tetragonal CaCuO₂ (P4/mmm, #123), under biaxial strain of -1.6% in the (110) plane by DFT-r2SCAN => room-temperature resistivity 6 μΩ-cm
Ni6Zn5In (Immm) by DFT-r2SCAN => per-atom electron population of the occupied Ni(3d) states 9.0, nickel 3d band centre (filled states only, Fermi level at zero) -1.80 eV, per-atom electron population of the occupied Zn(3d) states 10, zinc 3d band centre (filled states only, Fermi level at zero) -7.48 eV, per-atom electron population of the occupied In(5s) states 1.4, indium 5s band centre (filled states only, Fermi level at zero) -6.96 eV